{"compound": "Cs2CuHgBr6", "space_group": "I4/mmm, No. 139", "method": "r²SCAN+rVV10", "E above hull [meV atom⁻¹]": 0.0, "cohesive energy Ec [eV atom⁻¹]": 2.69, "crystal density [g/cm^3]": 5.16, "energy of formation including the spin-orbit interaction [eV atom⁻¹]": -1.154}
{"compound": "Ba4ZrO6", "space_group": "R-3c, No. 167", "method": "an optimally tuned hybrid with spin-orbit coupling", "calculated bandgap [eV]": 5.24}